Simulation summary

With r2SCAN, we obtain for a ScGa<sub>3</sub>/GaAs(100) stack an energy per unit interface area of 0.32 J/m2. With r2SCAN, we obtain for a BePd/O-terminated diamond(100) stack an energy per unit interface area of -3.13 J/m2. Calculations on Ru2B3 on Ga2AsP(110) with r2SCAN yield an energy per unit interface area of 1.12 J/m2. Calculations on a Cr/H-terminated diamond(100) stack with r2SCAN yield an energy per unit interface area of 3.76 J/m2. Calculations on a ScNi/H-terminated diamond(100) stack with r2SCAN yield an energy per unit interface area of 1.56 J/m2. With r2SCAN, we obtain for a Ta<sub>5</sub>Si<sub>3</sub>/Si(111) stack, with interfacial In an energy per unit interface area of 1.40 J/m2. Calculations on an Ir<sub>2</sub>Si/SiGe(100) stack with r2SCAN yield an energy per unit interface area of 0.09 J/m2. With r2SCAN, we obtain for Ni2B on O-terminated diamond(001) an energy per unit interface area of -0.47 J/m2. With r2SCAN, we obtain for a Ru<sub>2</sub>Si/Si(110) stack, with interfacial As an energy per unit interface area of -0.31 J/m2. With r2SCAN, we obtain for a Gd<sub>3</sub>Si<sub>5</sub>/Si(100) stack, with interfacial In an energy per unit interface area of 1.15 J/m2. With r2SCAN, we obtain for an Y<sub>3</sub>Si<sub>5</sub>/InAlP<sub>2</sub>(001) stack an energy per unit interface area of -0.32 J/m2. With r2SCAN, we obtain for TaPt2 on 3C-SiC(001) an energy per unit interface area of 1.57 J/m2. With r2SCAN, we obtain for an Yb<sub>3</sub>Si<sub>5</sub>/BeTe(110) stack an energy per unit interface area of -0.19 J/m2. Calculations on a Ti<sub>2</sub>Ga/CdTe(001) stack with r2SCAN yield an energy per unit interface area of 0.40 J/m2. Calculations on Cr on ZnS(110) with r2SCAN yield an energy per unit interface area of 1.71 J/m2. With r2SCAN, we obtain for Ba on InGaAs2(110) an energy per unit interface area of -2.57 J/m2. With r2SCAN, we obtain for a Tl/Ge(110) stack an energy per unit interface area of 0.724 J/m2. Calculations on ZrNi2Si2 on AlGaN2(0001) with r2SCAN yield an energy per unit interface area of 0.47 J/m2. With r2SCAN, we obtain for a GdSi<sub>2</sub>/AlN(10-10) stack an energy per unit interface area of 1.70 J/m2. Calculations on a VPt<sub>3</sub>/3C-SiC(110) stack with r2SCAN yield an energy per unit interface area of 0.90 J/m2. With r2SCAN, we obtain for a Lu<sub>3</sub>Si<sub>5</sub>/Si(110) stack, with interfacial B an energy per unit interface area of 0.67 J/m2. Calculations on a RuO<sub>2</sub>/ZnS(110) stack with r2SCAN yield an energy per unit interface area of 0.12 J/m2. Calculations on a Ni<sub>2</sub>In<sub>3</sub>/Ge(111) stack with r2SCAN yield an energy per unit interface area of 0.77 J/m2. With r2SCAN, we obtain for an Ag/β-Ga<sub>2</sub>O<sub>3</sub>(001) stack an energy per unit interface area of 1.73 J/m2. Calculations on ZrNi on GaAs(110) with r2SCAN yield an energy per unit interface area of 0.31 J/m2. With r2SCAN, we obtain for a ZrC/AlGaAs<sub>2</sub>(001) stack an energy per unit interface area of 0.35 J/m2. With r2SCAN, we obtain for ScCo on AlGaAs2(110) an energy per unit interface area of -0.07 J/m2. With r2SCAN, we obtain for Ta5B6 on Si(111) an energy per unit interface area of 1.74 J/m2. With r2SCAN, we obtain for YZn on H-terminated diamond(110) an energy per unit interface area of 0.25 J/m2. Calculations on a ZrOs<sub>2</sub>/H-terminated diamond(100) stack with r2SCAN yield an energy per unit interface area of 2.45 J/m2.